At the r2SCAN+rVV10 level, ordered Cr2Se0.5S2.5 (P1) shows a conventional cell volume of 173.8 Å³ and a number of atoms in the cell of 10.